Calculated properties

AsCs<sub>3</sub>O<sub>3</sub>S in P2<sub>1</sub>/m | r2SCAN+rVV10 | mean atomic volume: 25.2 Å^3/atom